Compound & Space group & Method & Energy of formation [eV per atom] \\
\hline
PaOClF2 & No. 62 & r²SCAN+rVV10 & -3.6 \\
IrAg2I6 & No. 148 & r²SCAN+rVV10 & -0.2 \\
Li4Na & No. 139 & DFT (r2SCAN) & 0.0 \\
Ga5Fe11Mn4 & No. 87 & DFT (r2SCAN) & -0.1 \\